Calculated properties

AgF$_{11}$PdSn$_2$ (#12) was studied in DFT (r2SCAN), where its CBM effective mass equals 7.50 m0.
Within DFT (r2SCAN), CdH$_5$K$_3$ (#140) is found to have an average volume of potassium atoms by Bader partitioning of 22.6 Å3, an average volume of cadmium atoms by Bader partitioning of 25.0 Å3 and an average volume of hydrogen atoms by Bader partitioning of 15.1 Å3.
Within hybrid DFT (HSE06), CaO$_5$PbZr (#2) is found to have a calculated band-gap energy of 3.0 eV.
K2Zn6O7 (P42/mnm) was studied in DFT (r2SCAN), where its V$_{zz}$ at the K nucleus equals -0.98 ×10²¹ V/m², its quadrupole asymmetry parameter for potassium equals 0.56, its magnitude of the K quadrupole coupling constant equals 1.43 MHz and its highest zero-field quadrupole resonance frequency of the K nuclei equals 0.754 MHz.
Within DFT (r2SCAN), Au$_3$Ge$_4$IrLa$_2$ (#99) is found to have a reflectivity at 450 nm of 45 %, a reflectivity at 550 nm of 48 %, a reflectivity at 633 nm of 47 % and a reflectivity at 650 nm of 49 %.
Fe6Ga2B (P-62m) was studied in DFT (r2SCAN), where its maximum on-site magnetic moment equals 2.70 μB, its magnetization equals 1.68 T, its magnitude of the spin polarisation P at the Fermi energy equals 71 % and its energy change from FM to the most stable non-FM ordering equals 42 meV per magnetic atom.
The (01-11) surface of Mg3Ta6O11 (P-3m1) (ending in half a plane of Mg over Ta4O5) was studied in DFT (r2SCAN), where its work function equals 3.4 eV.
AlIr$_4$ (#87) was studied in DFT (r2SCAN) (remark: metallic, and in good metals electrons carry most of the heat), where its Pugh's ratio B/G equals 2.03, its longitudinal sound velocity v$_L$ equals 5.23 km/s, its shear wave velocity equals 2.86 km/s, its mean sound speed equals 3.19 km/s, its θ$_D$ equals 393 K and its minimum lattice thermal conductivity equals 1.0 W/m-K.
C7H3NO4Pb (P21/c) was studied in r2SCAN+rVV10, where its hydrostatic bulk modulus equals 21.8 GPa.
CaCl$_8$Li$_2$U (#2) was studied in hybrid DFT (HSE06), where its size of the largest magnetic moment inside any uranium atomic sphere equals 1.86 μB.
Co$_3$Nb (#166) was studied in DFT (r2SCAN) (remark: metallic, and in good metals electrons carry most of the heat), where its Pugh's ratio B/G equals 3.38, its longitudinal sound velocity v$_L$ equals 5.93 km/s, its shear wave velocity equals 2.73 km/s, its mean sound speed equals 3.08 km/s, its θ$_D$ equals 402 K and its minimum lattice thermal conductivity equals 1.2 W/m-K.
Within r2SCAN+rVV10, C$_5$H$_6$O$_6$U (#14) is found to have a maximum phonon frequency of 3134 cm⁻¹, an arithmetic mean of the phonon frequencies of 969 cm⁻¹, a first-moment Debye temperature of 1858 K, a width of the largest phonon bandgap of 1415 cm⁻¹, an E$_{ZPE}$ of 180.2 meV atom⁻¹ and a specific heat at constant volume at 298 K of 0.506 J/(g K).
GaSe on Sb2Te2Se was studied in r2SCAN+rVV10, where its interlayer binding energy equals 13.37 meV Å⁻², its d$_{interlayer}$ equals 3.647 Å and its dipole-induced potential step at the interface equals -0.033 eV.
Within DFT (r2SCAN), CaCuO$_2$ (#123) is found to have a G-modulus of 75 GPa and an elastic modulus of 190 GPa.
Within r2SCAN+rVV10, BiOS (Cmce) is found to have a G-modulus of 38 GPa and an elastic modulus of 101 GPa.
Within r2SCAN + SOC, BaGeN$_4$Y$_2$ (#63) is found to have a spin splitting of the valence band of 0.00 meV, a linear-in-k valence-band spin-splitting parameter of 0.00 eV Å, a SOC-induced conduction-band spin splitting of 0.00 meV and a spin-splitting parameter α of the conduction band of 0.00 eV Å.